{"compound": "Sr2Au3Al", "space_group": "No. 69", "method": "r2SCAN", "Drude plasma energy ħΩ_p [eV]": 4.26, "rms electron group velocity at EF [×10⁵ m/s]": 5.62, "product of electrical resistivity ρ and carrier mean free path λ [×10⁻¹⁶ Ω m²]": 17.7, "smallest intraband plasma frequency [eV]": 2.92, "max. plasma freq. [eV]": 4.88, "ρλ product along the best axis [×10⁻¹⁶ Ω m²]": 14.1}
{"compound": "Nb3Ga2", "space_group": "No. 127", "method": "r2SCAN", "remark": "without LO-TO splitting", "highest optical phonon frequency at Γ [1/cm]": 315}
{"compound": "Ba2Ag2AsBi", "space_group": "No. 187", "method": "r2SCAN", "softest optical mode frequency at q = 0 (negative if unstable) [1/cm]": 42.05}
{"compound": "Ti6Y2N", "space_group": "P-3m1", "system": "at 3 GPa", "method": "r2SCAN", "electronic DOS in a window of about ±0.2 eV centered on the Fermi energy [states/eV per atom]": 0.959}
{"compound": "AlOsO4", "space_group": "No. 109", "method": "r2SCAN", "distance to the convex hull [meV per atom]": 0.0, "crystal binding energy relative to isolated atoms [eV per atom]": 5.86, "crystal density [g/cm3]": 7.87, "SOC-corrected formation energy [eV per atom]": -2.020}
{"compound": "Ag2CuCl2F", "space_group": "Cmc21", "method": "r2SCAN + SOC", "magnitude of the valence-band spin splitting [meV]": 10, "spin-orbit-induced spin splitting in the conduction band [meV]": 0.00}
{"compound": "P3121 AlPO4(10-10) on R-3c Fe2O3(01-12), fit 2", "method": "r2SCAN+rVV10", "shortest interatomic distance across the interface [angstrom]": 1.75}
{"compound": "Ca2GaAl3", "space_group": "Pmm2", "method": "r2SCAN", "calculated band gap Eg [eV]": 0.00}
{"compound": "TiSn2Pt2Se10", "space_group": "No. 156", "system": "uniaxial strain ∥ [1-100]: +2.4%, transverse dimensions constant", "method": "r2SCAN+rVV10", "mean NN distance [angstrom]": 2.608, "shortest bond length from Sn to its first coordination sphere [angstrom]": 2.695, "maximum first-shell bond length around tin [angstrom]": 2.728}
{"compound": "BaIrF6", "space_group": "No. 166", "method": "AM05+SOC", "net magnetic moment μ [Bohr magnetons per atom]": 0.04}
{"compound": "LiNbMnAl", "space_group": "No. 216", "method": "r2SCAN", "calculated band gap Eg [eV]": 0.00}
{"compound": "La2SiO5(100) covered by Ba2ZnSb2(010)", "method": "r2SCAN+rVV10 with HSE06 band edges", "hole barrier from Ba2ZnSb2 into La2SiO5 [eV]": 4.13, "electron barrier from La2SiO5 into Ba2ZnSb2 [eV]": -1.50}
{"compound": "Cs2PbCo3F12", "space_group": "No. 2", "method": "r2SCAN+U", "total ms (with SOC) [μB per formula unit]": 3.00}
{"compound": "GdAuAs2", "space_group": "Pnma", "method": "r2SCAN", "largest local spin moment inside an integration sphere [μB]": 7.04, "energy difference E_non-AM − EAM between the most stable non-altermagnetic and altermagnetic orders [meV per magnetic atom]": -8.0}
{"compound": "Ag3BiS3", "space_group": "R3c", "method": "HSE06 + SOC", "Seebeck coefficient S of the undoped material at 900 K [μV/K]": 232}
{"compound": "La3Cu2Zn2Si4", "space_group": "No. 71", "method": "r2SCAN", "λ_dip (reflectance) [nm]": 700, "reflectance R(λ_dip) [%]": 47}
{"compound": "Hf2TiMnAl3", "space_group": "No. 183", "system": "under uniaxial strain of -1% in the [11-20] direction", "method": "MACE-MPA-0 (machine-learned potential)", "volume per atom [Å^3/atom]": 17.1}
{"compound": "K3UI2Cl6", "space_group": "No. 12", "method": "r2SCAN+U", "distance to the convex hull [meV per atom]": 88, "crystal density [g/cm3]": 3.04}
{"compound": "SnO(SeO3)", "space_group": "Ima2", "system": "at 300 K", "method": "r2SCAN", "median group speed of heat-conducting phonon modes [km s⁻¹]": 2.3}
{"compound": "Li2ZrCl6", "space_group": "No. 163", "method": "r2SCAN+rVV10", "distance to the convex hull [meV per atom]": 0.0, "crystal binding energy relative to isolated atoms [eV per atom]": 4.07, "crystal density [g/cm3]": 2.63, "experiment": "Li2ZrCl6 (phase not stated): density = 2.5 g/cm³ (298 K)"}
{"compound": "C20H16N2O2", "space_group": "No. 2", "method": "HSE06", "calculated band gap Eg [eV]": 2.99}
{"compound": "V5MnSi2", "space_group": "P-4m2", "method": "r2SCAN", "d(log moment)/d(log volume)": 9.55, "K [GPa]": 175}
{"compound": "KTl2AsI6", "space_group": "No. 146", "method": "r2SCAN+rVV10", "Bader volume averaged over K sites [Å3]": 21.8, "Bader volume averaged over Tl sites [Å3]": 36.4, "Bader volume averaged over As sites [Å3]": 18.3, "Bader volume averaged over I sites [Å3]": 50.3}
{"compound": "Ti2PdCu3", "space_group": "No. 15", "method": "r2SCAN", "Ti 3d projected DOS at the Fermi level (states/eV per Ti atom)": 1.53, "Pd 4d projected DOS at the Fermi level (states/eV per Pd atom)": 0.24, "Cu 3d projected DOS at the Fermi level (states/eV per Cu atom)": 0.13}
{"compound": "MgAg2SiSe4", "space_group": "No. 121", "system": "under uniaxial strain of +1.5% in the [001] direction", "method": "N12-SX", "volume per atom [Å^3/atom]": 25.3}
{"compound": "P21/c HfO2(10-1) on P63mc ZnO(10-10)", "method": "r2SCAN+rVV10", "interface separation energy [J/m^2]": 1.83, "shortest interatomic distance across the interface [angstrom]": 1.98, "dipole potential step across the interface [eV]": 0.407}
{"compound": "Co2RuGaC", "space_group": "P4/mmm", "method": "r2SCAN", "remark": "metallic, and in good metals electrons carry most of the heat", "K/μ": 1.93, "speed of longitudinal sound waves [km s⁻¹]": 6.55, "vt [km s⁻¹]": 3.63, "average speed of sound [km s⁻¹]": 4.04, "Debye temperature TD [K]": 538, "theoretical minimum κL [W/m-K]": 1.5}
{"compound": "Ca6Ge5N2", "space_group": "No. 59", "method": "r2SCAN", "Ge 4s electron count per atom (filled states)": 1.5, "occupied Ge 4s band center relative to the Fermi level [eV]": -8.45, "Ge 4p electron count per atom (filled states)": 3.3, "occupied Ge 4p band center relative to the Fermi level [eV]": -2.59, "N 2p electron count per atom (filled states)": 4.6, "occupied N 2p band center relative to the Fermi level [eV]": -3.20}
{"compound": "Rb2CrSe2", "space_group": "No. 72", "method": "r2SCAN+rVV10", "distance to the convex hull [meV per atom]": 35, "crystal binding energy relative to isolated atoms [eV per atom]": 3.23, "crystal density [g/cm3]": 3.94}
{"compound": "ordered In2.5Ga0.5NPAs", "space_group": "No. 1", "method": "r2SCAN", "electronic DOS in a window of about ±0.4 eV centered on the Fermi energy [states/eV per atom]": 0.046, "Γ-point frequency of the computational cell's topmost phonon branch [1/cm]": 512.8, "ΔH_mix relative to Ga3NPAs (Cm) and In3NPAs (Cm) [meV per atom]": 33.17}
{"compound": "Pd2Cu3Au", "space_group": "No. 65", "method": "r2SCAN", "G-modulus [GPa]": 47.2, "Young's modulus [GPa]": 129, "Poisson's coefficient ν": 0.37, "crystal density [g/cm3]": 12.2, "K [GPa]": 168, "AU": 5.1}
{"compound": "Hf2N2Se", "space_group": "No. 71", "method": "HSE06", "calculated band gap Eg [eV]": 2.92}